{"formula": "orthorhombic AgMg₂La₃", "sg": "Cmmm", "xc": "r2SCAN meta-GGA", "unscreened plasma energy of free electrons [eV]": 2.91, "least unscreened plasma energy over polarisations [eV]": 2.86, "lowest plasmon [eV]": 10.48, "plasmonic quality −ε1/ε2 at 633 nm": 0.48, "sunlight absorbed by an opaque piece [%]": 39, "daylight through a 10 nm film [%]": 29}
{"formula": "tetragonal Ni₃Ca₂P₄", "sg": "P-4m2", "xc": "r2SCAN meta-GGA", "unscreened plasma energy of free electrons [eV]": 4.01, "least unscreened plasma energy over polarisations [eV]": 3.68, "lowest plasmon [eV]": 17.91, "sunlight absorbed by an opaque piece [%]": 50, "daylight through a 10 nm film [%]": 41, "width of hyperbolic range [eV]": 0.00}
{"formula": "rhombohedral Zn₈AuMg₃", "sg": "R3m", "xc": "r2SCAN meta-GGA", "unscreened plasma energy of free electrons [eV]": 5.49, "least unscreened plasma energy over polarisations [eV]": 5.43, "lowest plasmon [eV]": 12.16, "plasmonic quality −ε1/ε2 at 633 nm": 0.61, "sunlight absorbed by an opaque piece [%]": 25, "daylight through a 10 nm film [%]": 10}
{"formula": "orthorhombic Nb₆Ta₅Zr", "sg": "Immm", "xc": "r2SCAN meta-GGA", "unscreened plasma energy of free electrons [eV]": 6.76, "least unscreened plasma energy over polarisations [eV]": 6.04, "lowest plasmon [eV]": 13.60, "plasmonic quality −ε1/ε2 at 633 nm": 0.52, "sunlight absorbed by an opaque piece [%]": 31, "daylight through a 10 nm film [%]": 36}
{"formula": "tetragonal RuCo₂HfB", "sg": "P4/mmm", "xc": "r2SCAN meta-GGA", "unscreened plasma energy of free electrons [eV]": 2.66, "least unscreened plasma energy over polarisations [eV]": 2.07, "lowest plasmon [eV]": 14.79, "sunlight absorbed by an opaque piece [%]": 50, "daylight through a 10 nm film [%]": 18, "width of hyperbolic range [eV]": 0.00}
{"formula": "Fe3Co", "sg": "Cmme", "xc": "r2SCAN meta-GGA", "unscreened plasma energy of free electrons [eV]": 6.29, "least unscreened plasma energy over polarisations [eV]": 5.92, "lowest plasmon [eV]": 7.04, "plasmonic quality −ε1/ε2 at 633 nm": 0.15, "sunlight absorbed by an opaque piece [%]": 36, "daylight through a 10 nm film [%]": 25}
{"formula": "tetragonal Cu₅PtNi₂", "sg": "I4/mmm", "xc": "r2SCAN meta-GGA", "unscreened plasma energy of free electrons [eV]": 4.71, "least unscreened plasma energy over polarisations [eV]": 4.30, "plasmonic quality −ε1/ε2 at 633 nm": 0.54, "sunlight absorbed by an opaque piece [%]": 32, "daylight through a 10 nm film [%]": 25, "width of hyperbolic range [eV]": 0.00}
{"formula": "tetragonal PtMgCa₂Ba", "sg": "P4/mmm", "xc": "r2SCAN meta-GGA", "unscreened plasma energy of free electrons [eV]": 3.10, "least unscreened plasma energy over polarisations [eV]": 2.89, "lowest plasmon [eV]": 7.39, "plasmonic quality −ε1/ε2 at 633 nm": 0.46, "sunlight absorbed by an opaque piece [%]": 48, "daylight through a 10 nm film [%]": 44}
{"formula": "hexagonal Al₃La₂Ge", "sg": "P-6m2", "xc": "r2SCAN meta-GGA", "unscreened plasma energy of free electrons [eV]": 3.65, "least unscreened plasma energy over polarisations [eV]": 3.15, "lowest plasmon [eV]": 12.86, "sunlight absorbed by an opaque piece [%]": 48, "daylight through a 10 nm film [%]": 23, "width of hyperbolic range [eV]": 0.00}
{"formula": "tetragonal Pt₉Ti₂Sb", "sg": "P4/mmm", "xc": "r2SCAN meta-GGA", "unscreened plasma energy of free electrons [eV]": 2.31, "least unscreened plasma energy over polarisations [eV]": 1.76, "sunlight absorbed by an opaque piece [%]": 41, "daylight through a 10 nm film [%]": 10, "width of hyperbolic range [eV]": 0.00, "mean interband ε2 from 800 to 2500 nm": 38}
{"formula": "NbW", "sg": "Fd-3m", "xc": "r2SCAN meta-GGA", "unscreened plasma energy of free electrons [eV]": 7.97, "lowest plasmon [eV]": 10.72, "plasmonic quality −ε1/ε2 at 633 nm": 0.11, "sunlight absorbed by an opaque piece [%]": 34, "daylight through a 10 nm film [%]": 19, "mean interband ε2 from 800 to 2500 nm": 27}
{"formula": "tetragonal PtIrCaSi₂", "sg": "I-4m2", "xc": "r2SCAN meta-GGA", "unscreened plasma energy of free electrons [eV]": 4.21, "least unscreened plasma energy over polarisations [eV]": 4.02, "lowest plasmon [eV]": 16.94, "plasmonic quality −ε1/ε2 at 633 nm": 0.15, "sunlight absorbed by an opaque piece [%]": 46, "daylight through a 10 nm film [%]": 31}
{"formula": "orthorhombic Pd₃IrGe₂", "sg": "Ibam", "xc": "r2SCAN meta-GGA", "unscreened plasma energy of free electrons [eV]": 3.99, "least unscreened plasma energy over polarisations [eV]": 3.87, "lowest plasmon [eV]": 16.98, "sunlight absorbed by an opaque piece [%]": 49, "daylight through a 10 nm film [%]": 20, "width of hyperbolic range [eV]": 0.00}
{"formula": "orthorhombic Au₂RhLa₅", "sg": "Pbam", "xc": "r2SCAN meta-GGA", "unscreened plasma energy of free electrons [eV]": 2.33, "least unscreened plasma energy over polarisations [eV]": 2.04, "lowest plasmon [eV]": 11.20, "plasmonic quality −ε1/ε2 at 633 nm": 0.48, "sunlight absorbed by an opaque piece [%]": 38, "daylight through a 10 nm film [%]": 31}
{"formula": "monoclinic Al₇Zn₂Rh₂", "sg": "C2/m", "xc": "r2SCAN meta-GGA", "unscreened plasma energy of free electrons [eV]": 4.22, "least unscreened plasma energy over polarisations [eV]": 3.63, "lowest plasmon [eV]": 17.56, "sunlight absorbed by an opaque piece [%]": 37, "daylight through a 10 nm film [%]": 14, "width of hyperbolic range [eV]": 0.00}
{"formula": "monoclinic Cu₂Te₃", "sg": "C2/m", "xc": "r2SCAN+rVV10", "unscreened plasma energy of free electrons [eV]": 4.06, "least unscreened plasma energy over polarisations [eV]": 3.23, "plasmonic quality −ε1/ε2 at 633 nm": 0.87, "sunlight absorbed by an opaque piece [%]": 36, "daylight through a 10 nm film [%]": 32, "mean interband ε2 from 800 to 2500 nm": 57}
{"formula": "HgBiSb", "sg": "P21/m", "xc": "r2SCAN+rVV10", "unscreened plasma energy of free electrons [eV]": 2.51, "least unscreened plasma energy over polarisations [eV]": 2.40, "lowest plasmon [eV]": 0.52, "width of clear window above plasmon [eV]": 0.12, "sunlight absorbed by an opaque piece [%]": 51, "daylight through a 10 nm film [%]": 14}
{"formula": "Au6InGe2", "sg": "C2/m", "xc": "r2SCAN meta-GGA", "unscreened plasma energy of free electrons [eV]": 5.39, "least unscreened plasma energy over polarisations [eV]": 4.09, "lowest plasmon [eV]": 11.15, "plasmonic quality −ε1/ε2 at 633 nm": 0.95, "sunlight absorbed by an opaque piece [%]": 25, "daylight through a 10 nm film [%]": 20}
{"formula": "cubic YbB₆", "sg": "Pm-3m", "xc": "r2SCAN meta-GGA", "unscreened plasma energy of free electrons [eV]": 1.73, "lowest plasmon [eV]": 18.90, "sunlight absorbed by an opaque piece [%]": 70, "daylight through a 10 nm film [%]": 72, "mean interband ε2 from 800 to 2500 nm": 13}
{"formula": "VPd5Pt6", "sg": "Cmmm", "xc": "r2SCAN meta-GGA", "unscreened plasma energy of free electrons [eV]": 4.70, "least unscreened plasma energy over polarisations [eV]": 4.18, "plasmonic quality −ε1/ε2 at 633 nm": 0.88, "sunlight absorbed by an opaque piece [%]": 23, "daylight through a 10 nm film [%]": 14, "width of hyperbolic range [eV]": 0.00}
{"formula": "orthorhombic AlIr₂NiZr₃Mg₂", "sg": "Amm2", "xc": "r2SCAN meta-GGA", "unscreened plasma energy of free electrons [eV]": 3.38, "least unscreened plasma energy over polarisations [eV]": 2.31, "lowest plasmon [eV]": 15.17, "plasmonic quality −ε1/ε2 at 633 nm": 0.14, "sunlight absorbed by an opaque piece [%]": 40, "daylight through a 10 nm film [%]": 22}
{"formula": "monoclinic AgCa₂Si", "sg": "P2₁/m", "xc": "r2SCAN meta-GGA", "unscreened plasma energy of free electrons [eV]": 2.45, "least unscreened plasma energy over polarisations [eV]": 1.71, "lowest plasmon [eV]": 11.64, "plasmonic quality −ε1/ε2 at 633 nm": 0.27, "sunlight absorbed by an opaque piece [%]": 49, "daylight through a 10 nm film [%]": 34}
{"formula": "Mg3Ag13", "sg": "P4mm", "xc": "r2SCAN meta-GGA", "unscreened plasma energy of free electrons [eV]": 7.32, "least unscreened plasma energy over polarisations [eV]": 6.47, "lowest plasmon [eV]": 7.29, "plasmonic quality −ε1/ε2 at 633 nm": 8.9, "sunlight absorbed by an opaque piece [%]": 11, "daylight through a 10 nm film [%]": 57}
{"formula": "La2ScPt4Si3", "sg": "P-4m2", "xc": "r2SCAN meta-GGA", "unscreened plasma energy of free electrons [eV]": 3.46, "least unscreened plasma energy over polarisations [eV]": 2.52, "lowest plasmon [eV]": 15.08, "sunlight absorbed by an opaque piece [%]": 48, "daylight through a 10 nm film [%]": 38, "width of hyperbolic range [eV]": 0.00}